vdW-DF3-opt2 predicts that Zr4NiSi in I422 has a unit cell volume (Z = 2) of 222.4 Å³ and a volume per atom of 18.53 Å³.
r²SCAN gives GaBPAs in R3m, no. 160 a unit cell volume (hexagonal axes, 12 atoms) of 203.5 Å³.
r²SCAN gives Mg4Rh3Ag in I4/mmm a cell volume V (16 atoms) of 245.4 Å³.
r2SCAN+D4 predicts that emplectite (BiCuS₂) has a unit-cell volume of 346.2 Å³ and a number of formula units Z of 4.
PET-OMAD-S (machine-learned potential) predicts that SiSn in Pmm2, no. 25 has a conventional cell volume of 320.2 Å³ and a number of formula units Z of 6.
PET-OMAD-S (machine-learned potential) predicts that CuAu-ordered Ga₂AsP in P4̄m2, no. 115 has a unit-cell volume of 85.48 Å³ and a number of formula units Z of 1.
r2SCAN+D3(BJ) predicts that TiSeHI in R3m, no. 160 has a cell volume V (hexagonal axes, Z = 3) of 221.6 Å³ and a volume per atom of 18.46 Å³.
r2SCAN+rVV10 gives Cs₂Sr₇ in P3̄m1, no. 164 a unit cell volume (Z = 1) of 557.8 Å³.
PBE+U gives Ag₈Cu₃Cr₂O₁₀ in Cm, no. 8 a unit cell volume of 678.5 Å³ and a number of atoms in the cell of 46.
MACE-MPA-0 (machine-learned potential) predicts that TaCo₃Al₂ in P4/mmm, no. 123 has a conventional cell volume (6 atoms) of 75.18 Å³.
GGA-PBE gives GaAlAs2 in Pmn21 a volume of the conventional unit cell of 189.3 Å³ and a number of formula units Z of 2.
GGA-PBE gives Sr₂Zr₂O₃S₃ in Pmmm, no. 47 a volume of the unit cell of 198.7 Å³ and a number of formula units Z of 1.
PET-MAD-S 1.6+D3(BJ) (machine-learned potential) gives alpha-PtO2 in P-3m1 a unit cell volume (3 atoms) of 34.35 Å³ and a volume per atom of 11.45 Å³.
r2SCAN+rVV10 predicts that HfTi2Ru in P4/mmm has a volume of the conventional unit cell of 67.17 Å³ and a number of formula units Z of 1.
GGA-PBEsol gives La₄Sc₂O in I4/mmm, no. 139 a volume of the unit cell of 406.5 Å³ and a number of formula units Z of 2.
GGA-PBEsol gives NaO3 in Imm2 a unit cell volume (Z = 2) of 101.9 Å³.